First-principles data

LiSb3O4Br2 (Amm2) by r²SCAN → principal EFG component Vzz at the Li site 0.23 ×10²¹ V/m², EFG asymmetry parameter η at the Li site 0.00, absolute value of eQV_zz/h at the lithium nucleus 0.219 MHz, highest-frequency Li NQR line 0.109 MHz, principal EFG component Vzz at the O site -6.76 ×10²¹ V/m², EFG asymmetry parameter η at the O site 0.26